Ge₂VSbTe₅ [P3m1, No. 156] by rVV10 -> unit cell volume 262.9 Å³, number of atoms in the cell 9
ZrNb2MoN4 [P-3m1] by PET-OMAD-S (machine-learned potential) -> unit cell volume (Z = 1) 86.19 Å³
calcium zinc phosphide (Ca₂ZnP₂) [Cmc2₁, No. 36] by r²SCAN -> unit cell volume 438.8 Å³, number of atoms in the cell 20
LaRuGe [P4/nmm] by HSE06 -> unit cell volume 132.8 Å³, number of formula units Z 2
scandium osmium chloride (Sc₄OsCl₅) [C2/m, No. 12] by r²SCAN -> unit cell volume (Z = 2) 465.6 Å³
AcCsSSe [R3m, No. 160] by SevenNet-l3i5+D3(BJ) (machine-learned potential) -> unit cell volume (hexagonal axes) 423.6 Å³, number of formula units Z 3
niobium selenide (Nb₃Se₄) [P6₃/m, No. 176] by r²SCAN -> unit cell volume 307.7 Å³, number of formula units Z 2
lanthanum lutetium yttrium oxide (La₂LuYO₆) [Pm, No. 6] by SevenNet-l3i5+D3(BJ) (machine-learned potential) -> unit cell volume 145.7 Å³, number of formula units Z 1
Rb3SiTe3 [C2/m] by PBEsol -> unit cell volume (28 atoms) 1118 Å³
lithium americium arsenide (Li₃AmAs₂) [P-3m1, No. 164] by r²SCAN -> unit cell volume 109.2 Å³, number of formula units Z 1
silver bismuth fluoride (AgBi₂F₁₂) [P-1, No. 2] by r2SCAN+rVV10 -> unit cell volume (Z = 1) 213.6 Å³
PdPtB [Pmn21] by PBEsol -> unit cell volume 76.06 Å³, number of atoms in the cell 6
thallium indium titanium bromide (TlIn₂TiBr₆) [P-1, No. 2] by r2SCAN+U+rVV10 -> unit cell volume 330.4 Å³, number of atoms in the cell 10
tantalum zirconium nitride (TaZrN) [P31m, No. 157] by PBEsol -> unit cell volume (9 atoms) 127.7 Å³, volume per atom 14.19 Å³
Bi₂Al₄GaInSb₄ [Cm, No. 8] by PET-OMAD-S (machine-learned potential) -> unit cell volume 739.0 Å³, number of formula units Z 2
Si₆CSn₄Ge [P1, No. 1] by PET-OMAD-S (machine-learned potential) -> unit cell volume (12 atoms) 265.7 Å³